## chalcopyrite InCuS2
DFT-PBEsol results
minimum optical phonon frequency ω_min at the Γ point (imaginary modes negative): 72.32 cm^-1

## rock-salt ZrC in Fm-3m, +3% biaxial strain in the (001) plane
DFT (LDA) results
minimum optical phonon frequency ω_min at the Γ point (imaginary modes negative): 360.8 cm^-1

## CsAu3Se2 in P-3m1
DFT-PBEsol results
minimum optical phonon frequency ω_min at the Γ point (imaginary modes negative): 36.80 cm^-1

## AlAuFeMn in F-43m
MACE-MPA-0 (machine-learned potential) results
minimum optical phonon frequency ω_min at the Γ point (imaginary modes negative): 141.9 cm^-1

## O3-RhNaO2 in R-3m, biaxially strained by -3% in the (0001) plane
DFT-PBEsol results
minimum optical phonon frequency ω_min at the Γ point (imaginary modes negative): 182.7 cm^-1
κl,avg (300 K): 38.81 W m⁻¹ K⁻¹
κL perpendicular to c at 300 K: 53.59 W m⁻¹ K⁻¹
c-axis lattice thermal conductivity at 300 K: 9.245 W m⁻¹ K⁻¹
κl,avg (300 K, no isotope scattering): 38.86 W m⁻¹ K⁻¹

## cubic antiperovskite AuK3O, under 3 GPa pressure
DFT-PBEsol results
minimum optical phonon frequency ω_min at the Γ point (imaginary modes negative): 54.29 cm^-1

## ordered Mg0.8Zn0.2S in C2/m
DFT-PBE results
minimum optical phonon frequency ω_min at the Γ point (imaginary modes negative): 78.75 cm^-1

## VTa2N3 in P-6
DFT-r2SCAN results
minimum optical phonon frequency ω_min at the Γ point (imaginary modes negative): 152.7 cm^-1